Calculated properties

At the GFN1-xTB (tight binding) level, CuPt-ordered InAlP2 shows a volume of 23.8 Å³ per atom.
According to DFT-PBE, Y2Fe3Ir (P63/mmc) has a volume of 16.5 Å³ per atom.
At the DFT-PBEsol level, B2AsSb (P-4m2) (-1.5% biaxial strain in the (001) plane) shows a volume of 15.4 Å³ per atom.
According to DFT-r2SCAN, La3ZrSb2 (P-4m2) has a volume of 31.1 Å³ per atom.